DFT results

Q: What does r2SCAN+rVV10 give for Te9V2 (C2/c, monoclinic)?
A: The mean on site force constant (V) is 162 N/m and the mean on site force constant (Te) is 93 N/m.

Q: What does r2SCAN+rVV10 give for AlGeSe3 (P-31m, trigonal)?
A: The mean on site force constant (Al) is 101 N/m, the mean on site force constant (Ge) is 242 N/m and the mean on site force constant (Se) is 123 N/m.

Q: What does r2SCAN give for Cu2P2Zr (P-3m1, trigonal)?
A: The mean on site force constant (Zr) is 136 N/m, the mean on site force constant (Cu) is 90 N/m and the mean on site force constant (P) is 188 N/m.

Task: estimate the r2SCAN result for tetragonal LaOCl (P4/nmm).
Answer: mean on site force constant (La) 186 N/m, mean on site force constant (O) 141 N/m and mean on site force constant (Cl) 54 N/m